1. non-crystalline Sb0.34P0.14Te0.52: r²SCAN+rVV10 (remark: a learned potential made the glass) vibrational entropy at 300 K 5.68 k_B per atom, zero-point energy 21.4 meV/atom
2. non-crystalline As–Te–Se (40 at.% As, 20 at.% Te and 40 at.% Se): r²SCAN+rVV10 (remark: a learned potential made the glass) vibrational entropy at 300 K 5.24 k_B per atom, zero-point energy 24.2 meV/atom
3. non-crystalline In0.8Hf0.2O1.6: r²SCAN+rVV10 (remark: a learned potential made the glass) vibrational entropy at 300 K 2.69 k_B per atom, zero-point energy 61.0 meV/atom
4. non-crystalline Si0.46B0.3P0.24O1.97: r²SCAN+rVV10 (remark: a learned potential made the glass) vibrational entropy at 300 K 1.66 k_B per atom, zero-point energy 112 meV/atom
5. non-crystalline Ge0.29Sb0.2Se0.51: r²SCAN+rVV10 (remark: a learned potential made the glass) vibrational entropy at 300 K 5.04 k_B per atom, zero-point energy 25.1 meV/atom
6. non-crystalline Si0.6B0.4O1.8: r²SCAN+rVV10 (remark: a learned potential made the glass) vibrational entropy at 300 K 1.67 k_B per atom, zero-point energy 114 meV/atom
7. amorphous Ti79Ta21 oxide: r²SCAN+rVV10 (remark: a learned potential made the glass) vibrational entropy at 300 K 2.12 k_B per atom, zero-point energy 74.1 meV/atom
8. amorphous Si66Zr19Mg15 oxynitride with 35% N: r²SCAN+rVV10 (remark: a learned potential made the glass) vibrational entropy at 300 K 1.70 k_B per atom, zero-point energy 95.5 meV/atom
9. non-crystalline silicon-carbon (50 at.% Si and 50 at.% C, ρ = 2.539 g/cm³): r²SCAN+rVV10 (remark: a learned potential made the glass; the glass is under strong stress) vibrational entropy at 300 K 1.37 k_B per atom, zero-point energy 95.4 meV/atom
10. non-crystalline AlSiOxNy (Al:Si = 65:35, O:N = 52:48): r²SCAN+rVV10 (remark: a learned potential made the glass) vibrational entropy at 300 K 1.44 k_B per atom, zero-point energy 98.8 meV/atom
11. non-crystalline Sb0.27S0.73: r²SCAN+rVV10 (remark: a learned potential made the glass) vibrational entropy at 300 K 4.25 k_B per atom, zero-point energy 35.9 meV/atom
12. amorphous Ge26Si23Te51: r²SCAN+rVV10 (remark: a learned potential made the glass) vibrational entropy at 300 K 4.90 k_B per atom, zero-point energy 29.2 meV/atom